Compound & Space group & System & Method & Remark & Result \\
\hline
β-Si3N4 & P63/m & Hf on Si's site next to Si on N's site & PBE0 & some electrons of Hf_Si–Si_N(-3) may be the host's own; some electrons of Hf_Si(-2) may be the host's own & binding energy (positive if they attract) (Hf_Si(-2) + Si_N(-1) → Hf_Si–Si_N(-3)) -0.06 eV \\
trigonal Au2CaKAs2 & P-3m1 & neutral V_Ca center, in the calcium-rich limit & r²SCAN & - & formation energy 4.55 eV \\
Ag(001)–V2C(110) interface & - & - & r²SCAN+rVV10 & - & work of separation 2.60 J/m²; work of adhesion (at most twice the metal's surface energy) 2.59 J/m²; contact angle 0 degrees; spacing 1.80 Å \\
orthorhombic ordered Hf0.5Ti1.5Sn & Amm2 & - & PBEsol+DMFT & - & largest lasting moment of a d shell in the paramagnet 0.239 μB; largest instantaneous moment of a d shell 1.698 μB; mass enhancement of the quasiparticles 1.252 \\
GaSb/InP0.8125Sb0.1875 on GaSb(001) & - & - & HSE06 with spin–orbit coupling & - & electron barrier from the first layer into the second -0.492 eV; hole barrier from the first layer into the second 0.561 eV; calculated first layer's gap 0.589 eV; calculated second layer's gap 0.658 eV \\
tetragonal Hg1201 (Ba2CuHgO4) & P4/mmm & T/K = 300 & r²SCAN & - & lattice thermal conductivity (a) 4.2 W/(m K); lattice thermal conductivity (b) 4.2 W/(m K); lattice thermal conductivity (c) 2.7 W/(m K) \\
orthorhombic RuTa5 & Cmmm & - & GGA-PBEsol & - & volume 16.8 Å³/atom \\
triclinic HgAg2F6 & P-1 & - & r²SCAN+rVV10 & - & hole mass (at 9° from a) 0.84 m_e; hole mass (at 18° from the normal to the ab plane) 4.5 m_e; hole mass (at 9° from the normal to the ac plane) 37 m_e \\